First-principles data

Formula	Space group	Case	Functional	Remark	Result
Ca2NF	Fd-3m	-	HSE06	doubtful	hole mass (harmonic mean over directions) 2.688 m_e
CsAsF6	R-3	-	r²SCAN	-	bulk over shear modulus 2.36; longitudinal sound speed 2.46 km/s; transverse sound speed 1.28 km/s; mean sound speed 1.43 km/s; Debye temperature 166 K; minimum lattice thermal conductivity 0.42 W/(m K)
Sr3Ca3As4P2	P-62m	at 600 kelvin	r2SCAN+rVV10	-	cubic forces at classical thermal displacements percent of harmonic 28; four phonon percent of heat carrying phonons scattering 8; tunnelling percent of conductivity 10
IrPdSb	P2_1/m	-	r²SCAN	-	electrons per atom (filled shells, Sb 5p) 3.2; band centre from the Fermi level (filled shells, Sb 5p) -4.70 eV
(11-21)-oriented Ti6O surface	P-31c	-	r²SCAN	-	surface energy 2.26 J/m²
PdAu	Pmma	-	PBEsol	-	bulk modulus 189 GPa
MgMoRh2	P4/mmm	-	r²SCAN	-	colour CIELAB (L*) 83; colour CIELAB (a*) -3; colour CIELAB (b*) 2; colour CIELAB (C*) 3
Fe2Co3	C2/m	-	r²SCAN	-	magnetisation 2.33 T; spin polarisation at Fermi level -54 %